crystal, symmetry, method, remark, hole mass (harmonic mean over directions) [m_e]
Pb3S2Se, C2/c, GAM, doubtful, 0.204